{"formula": "Se5S", "sg": "P2/c", "case": "temperature: 600, bands: hse06, carriers: holes, doping: 19", "xc": "AMSET without the carriers' screening of phonons (r²SCAN's bands fitted to HSE06's, with spin-orbit coupling)", "μh (AMSET, 600 K) [cm²/Vs]": 42, "hole drift mobility along the second-best axis at T = 600 K from AMSET [cm²/Vs]": 44, "fraction of hole scattering due to polar phonons in the pure crystal at 600 K [%]": 50, "polar optical phonon scattering rate of holes in the pure crystal at 600 K [per ps]": 19.0, "μh (p = 10¹⁹ cm⁻³, 600 K, AMSET) [cm²/Vs]": 19, "AMSET electrical conductivity at 600 K for a hole concentration of 10¹⁹ cm⁻³ [S/cm]": 30}
{"formula": "Cu2Al2SeS3", "sg": "C2", "xc": "AMSET without the carriers' screening of phonons (r²SCAN's bands fitted to HSE06's, with spin-orbit coupling)", "μh (AMSET, 600 K) [cm²/Vs]": 11, "p-type PF_max (AMSET, 600 K) [μW/(cm K²)]": 13.7, "Seebeck coefficient calculated with AMSET at 600 K and a hole concentration of 10¹⁹ cm⁻³ [μV K⁻¹]": 463, "ZT_max (p-type, T = 600 K, κph assumed)": 0.46, "hole drift mobility along the second-best axis at T = 600 K from AMSET [cm²/Vs]": 9, "polar optical phonon scattering rate of holes in the pure crystal at 600 K [per ps]": 123.7}
{"formula": "Cu3HgZn2GaSiTe8", "sg": "P-4", "case": "temperature: 600, bands: hse06, carriers: holes, doping: 19", "xc": "AMSET without the carriers' screening of phonons (r²SCAN's bands fitted to HSE06's, with spin-orbit coupling)", "μh (AMSET, 600 K) [cm²/Vs]": 59, "hole drift mobility along the second-best axis at T = 600 K from AMSET [cm²/Vs]": 57, "fraction of hole scattering due to polar phonons in the pure crystal at 600 K [%]": 95, "polar optical phonon scattering rate of holes in the pure crystal at 600 K [per ps]": 56.1, "μh (p = 10¹⁹ cm⁻³, 600 K, AMSET) [cm²/Vs]": 48, "AMSET electrical conductivity at 600 K for a hole concentration of 10¹⁹ cm⁻³ [S/cm]": 76}